{"compound": "As1 Ge1 K1", "space_group": "R3m", "method": "r²SCAN+rVV10", "net magnetic moment μ [μB/atom]": 0.00}
{"compound": "Ni1 O6 Pb2 Po1", "space_group": "C2/m", "method": "r²SCAN+U", "net magnetic moment μ [μB/atom]": 0.00}
{"compound": "Ra2SbI", "space_group": "R-3m", "method": "r²SCAN+rVV10", "net magnetic moment μ [μB/atom]": 0.00}
{"compound": "As2 Cu2 K1 Sm1", "space_group": "P6₃/mmc", "method": "DFT (r2SCAN)", "remark": "4f moments left out", "net magnetic moment μ [μB/atom]": 0.00}
{"compound": "In3 O12 Sc3 Te1", "space_group": "R3", "method": "DFT (r2SCAN)", "net magnetic moment μ [μB/atom]": 0.00}
{"compound": "Ba1 Co3 Ni1 O8", "space_group": "R3̄m", "method": "r²SCAN+U", "net magnetic moment μ [μB/atom]": 0.08}
{"compound": "Ba4In2N", "space_group": "Cmmm", "method": "DFT (r2SCAN)", "net magnetic moment μ [μB/atom]": 0.00}
{"compound": "KSbBr4", "space_group": "P2/c", "method": "r²SCAN+rVV10", "net magnetic moment μ [μB/atom]": 0.00}